GLLB-SC predicts that InAl3P4 (P-43m) has a calculated VBM–CBM gap of 2.96 eV.

r2SCAN+SOC predicts that TaRuAl2 (I-4m2) has a formation energy of -0.39 eV per atom.